Calculated properties

ZnSb2F8 in C2/m / r2SCAN+rVV10 / monolayer electron affinity χ: 1.58 eV / layer thickness d (between outermost atomic centres): 3.01 Å / bulk interlayer spacing: 4.87 Å / shortest interatomic distance between layers: 2.81 Å